Simulation summary

Crystal	Symmetry	Theory	Result
Z phase (TaCrN)	-	MACE-MPA-0 (machine-learned potential)	unit cell volume 66.95 Å³; number of atoms in the cell 6
SnPb	I-4m2	PBEsol+SOC	unit cell volume 117.0 Å³; number of atoms in the cell 4
SrTi$_{2}$Ir$_{3}$	P4/mmm	PBEsol	cell volume 101.4 Å³; number of formula units Z 1
LiSbS2	P41212	r2SCAN+rVV10	unit cell volume 328.2 Å³; number of atoms in the cell 16
Pb5CdS6	P-3m1	SevenNet-l3i5 (machine-learned potential)	unit cell volume (Z = 1) 311.4 Å³
AgCuZnSiTe$_{4}$	I$\bar{4}$	r2SCAN	unit cell volume (Z = 2) 450.2 Å³
galena (PbS)	Fm$\bar{3}$m	PET-OMat-S (machine-learned potential)	unit cell volume 216.4 Å³; number of formula units Z 4
Hf$_{2}$WO$_{7}$	P1	r2SCAN+rVV10	cell volume V (80 atoms) 949.6 Å³; volume per atom 11.87 Å³